First-principles data

chalcopyrite silver gallium selenide | vdW-DF2 | volume of the conventional unit cell (Z = 4): 453.0 Å³ | volume per atom: 28.31 Å³